Sb-121 Moessbauer spectrometry of hexagonal MnMg14Sb (#187) was studied in r²SCAN, where its isomeric shift of Sb referred to InSb equals -0.94 mm/s.

The 121Sb Mössbauer spectrum of AcZnSbO5 (C2/c) was studied in r²SCAN, where its isomeric shift of Sb referred to InSb equals 8.27 mm/s, its Mössbauer quadrupole coupling of antimony equals -1.47 mm/s, its EFG tensor eigenvalue Vzz for Sb equals 3.36 ×10²¹ V/m² and its electric field gradient asymmetry η at the antimony nucleus equals 0.62.

Within r²SCAN, Sb-121 Moessbauer spectrometry of tetragonal InCa2SbN (#123) is found to have an isomeric shift of Sb referred to InSb of 0.79 mm/s, a Mössbauer quadrupole coupling of antimony of 7.12 mm/s, an EFG tensor eigenvalue Vzz for Sb of -16.2 ×10²¹ V/m² and an electric field gradient asymmetry η at the antimony nucleus of 0.00.

Sb-121 Moessbauer spectrometry of tetragonal SnGa4Sb2Se (#121) was studied in r2SCAN+rVV10, where its isomeric shift of Sb referred to InSb equals 0.69 mm/s, its Mössbauer quadrupole coupling of antimony equals -0.99 mm/s, its EFG tensor eigenvalue Vzz for Sb equals 2.27 ×10²¹ V/m² and its electric field gradient asymmetry η at the antimony nucleus equals 0.00.

Within r²SCAN, Sb-121 Moessbauer spectrometry of orthorhombic BiSc4SbN (#63) is found to have an isomeric shift of Sb referred to InSb of 1.88 mm/s, a Mössbauer quadrupole coupling of antimony of 1.27 mm/s, an EFG tensor eigenvalue Vzz for Sb of -2.91 ×10²¹ V/m² and an electric field gradient asymmetry η at the antimony nucleus of 0.14.

Within r²SCAN, Sb-121 Moessbauer spectrometry of trigonal KSbTeO6 (#149) is found to have an isomeric shift of Sb referred to InSb of 7.81 mm/s, a Mössbauer quadrupole coupling of antimony of -2.19 mm/s, an EFG tensor eigenvalue Vzz for Sb of 5.00 ×10²¹ V/m² and an electric field gradient asymmetry η at the antimony nucleus of 0.00.

Sb-121 Moessbauer spectrometry of cubic PtSbSe (#198) was studied in r²SCAN, where its isomeric shift of Sb referred to InSb equals -1.79 mm/s, its Mössbauer quadrupole coupling of antimony equals -12.22 mm/s, its EFG tensor eigenvalue Vzz for Sb equals 27.9 ×10²¹ V/m² and its electric field gradient asymmetry η at the antimony nucleus equals 0.00.

Within r2SCAN+rVV10, Sb-121 Moessbauer spectrometry of monoclinic Y2Rb3SbTe6 (#12) is found to have an isomeric shift of Sb referred to InSb of -7.15 mm/s, a Mössbauer quadrupole coupling of antimony of 1.37 mm/s, an EFG tensor eigenvalue Vzz for Sb of -3.13 ×10²¹ V/m² and an electric field gradient asymmetry η at the antimony nucleus of 0.01.

Within r²SCAN, the 121Sb Mössbauer spectrum of PbCo2SbO6 (R3) is found to have an isomeric shift of Sb referred to InSb of 6.45 mm/s, a Mössbauer quadrupole coupling of antimony of -3.36 mm/s, an EFG tensor eigenvalue Vzz for Sb of 7.66 ×10²¹ V/m² and an electric field gradient asymmetry η at the antimony nucleus of 0.00.